Computed values

compound & space group & method & unit cell volume [Å³] & number of atoms in the cell \\
\hline
monoclinic RbAuP & C2/m, no. 12 & r2SCAN+rVV10 & 320.4 & 12 \\